First-principles data

1. AlLa₃O₆ (Cmc2₁, no. 36): r2SCAN Fröhlich coupling constant α for electrons 3.94, electron polaron binding energy E_p 254 meV, polaron-renormalized electron effective mass 4.5 m₀, average LO phonon energy 61 meV